Computed values

r2SCAN meta-GGA predicts that orthorhombic Mg2Zn2Ga in Immm, orthorhombic has a real part of the dielectric function at 633 nm of -24 and an Im(ε) at 633 nm of 42.

r2SCAN+SOC predicts that tetragonal Mo2MnGaN in P4/mmm, tetragonal has a m_L(Mo) with spins along the c direction of 0.001 μ_B and an orbital magnetic moment of manganese with spins along the a axis of 0.038 μ_B.

r2SCAN meta-GGA predicts that monoclinic ScZr2Ti3N6 in C2/m, monoclinic has a mean Bader basin volume V_Bader of Sc of 8.5 Å^3, a mean Bader basin volume V_Bader of Zr of 10.9 Å^3, a mean Bader basin volume V_Bader of Ti of 8.1 Å^3 and a mean Bader basin volume V_Bader of N of 12.2 Å^3.

GGA-PBEsol predicts that half-Heusler ErNiSb (+2% biaxial strain in (110), no Poisson relaxation) has a mean NN distance of 2.726 Å, a shortest bond length from Er to its first coordination sphere of 2.736 Å and a maximum first-shell bond length around erbium of 2.751 Å.

r2SCAN meta-GGA gives cubic AgMnCr4S8 in F-43m, cubic (remark: metallic, and in good metals electrons carry most of the heat) a K/μ of 3.35, a v_l of 5.57 km s⁻¹, a shear sound velocity of 2.57 km s⁻¹, an average sound velocity of 2.90 km s⁻¹, a Debye temp. of 326 K and a lower limit of lattice thermal conductivity of 0.85 W/(m·K).

r2SCAN+U gives rhombohedral Cs2U(BO3)2 in R-3m, rhombohedral an electron effective mass m_n* (density of states) of 1.7 m_0, a conduction band effective density of states N_c at room temperature of 5.3e+19 cm^-3, an energy difference from the first conduction band to the next with the same spin of 0.40 eV, an energy separation to the opposite-spin conduction band minimum of 0.86 eV, a hole eff. mass of 9.1 m_0 and a hole DOS mass m_dh of 6.0 m_0.

r2SCAN meta-GGA gives a neutral Co vacancy (site 2 of 2) in hexagonal IrCo6Ni in P-6m2, hexagonal (calculated in a cell of 24 atoms) an average DOS within approximately ±0.4 eV of the Fermi level of 0.838 states/eV per atom, a spin polarisation of the electronic states near the Fermi level of -59.30 %, a net spin magnetization integrated over the cell of 35.57 μ_B and a largest atomic spin magnetic moment of 1.996 μ_B.

r2SCAN meta-GGA predicts that cubic Ba2Pt in Fm-3m, cubic has an average volume per atom of 37.5 Å^3/atom.

r2SCAN+rVV10 shifted to the HSE06 gap gives trigonal Ba3SeS2 in P-3m1, trigonal a threshold energy for direct absorption of 1 per micrometer of 3.13 eV, a theoretical absorption edge offset above E_g of 0.19 eV, a threshold energy for direct absorption of 10 per micrometer of 3.41 eV, a direct absorption coefficient at 589 nm of 0.00 per μm and an ideal solar cell efficiency for a 0.5 μm thick absorber with direct absorption only of 3.0 %.

r2SCAN+rVV10 gives Rb6Au2OCl2 in C2/m an oxygen electric field gradient (V_zz) of 0.54 ×10²¹ V/m², an O quadrupolar asymmetry parameter η_Q of 0.54, an absolute value of the nuclear quadrupole coupling constant of oxygen of 0.332 MHz, a highest NQR transition frequency for O of 0.095 MHz, a chlorine electric field gradient (V_zz) of 0.52 ×10²¹ V/m² and a Cl quadrupolar asymmetry parameter η_Q of 0.19.

r2SCAN+SOC predicts that hexagonal W3MoTe8 in P-6m2, hexagonal (remark: The undoped crystal's own electrons and holes change the coefficient by 10 μV/K or more up to 10¹⁸ per cm³ at 600 K and up to 10¹⁹ at 900 K, and the second set's often at heavier doping and lower temperature too. Those values hang on the gap, and on giving electrons and holes the same relaxation time. r2SCAN usually makes a gap too narrow) has a Seebeck coefficient at zero doping and 600 K with 1/τ(E) ∝ DOS(E) of 372 μV K⁻¹ and a Seebeck coefficient at zero doping and 900 K with 1/τ(E) ∝ DOS(E) of 246 μV K⁻¹.

GGA-PBEsol predicts that tetragonal Mg2Hf2Nb in I4/mmm, tetragonal has a heat of formation of 0.09 eV per atom.

r2SCAN meta-GGA gives B_i migration in cubic Ag in Fm-3m, cubic (fcc) a migration barrier for 3D diffusion of 0.87 eV.

GGA-PBEsol gives tetragonal TiGeO4 in I-4, tetragonal a G_H of 9.43 GPa, a VRH Young's modulus of 21.78 GPa, a c11 of 33.48 GPa, a c12 of -13.80 GPa and a c13 of 6.19 GPa.

r2SCAN+U shifted to the HSE06 gap predicts that TiVO4 in Pmn21 has a refractive index along the a axis at 589 nm of 2.42, a b-axis refractive index at 589 nm of 2.52 and a refractive index along the c axis at 589 nm of 2.33.

r2SCAN meta-GGA gives tetragonal RhZnGe in I4/mmm, tetragonal a Rh 4d partial density of states at the Fermi level per eV per Rh atom of 0.62, a Zn 3d partial density of states at the Fermi level per eV per Zn atom of 0.008, a Ge 4s partial density of states at the Fermi level per eV per Ge atom of 0.091 and a Ge 4p partial density of states at the Fermi level per eV per Ge atom of 0.18.